First-principles data

formula  space group  method  cell volume [Å³]  number of atoms in the cell
triclinic C22H15Cl2O6P  P1, #1  r2SCAN+rVV10  509.2  46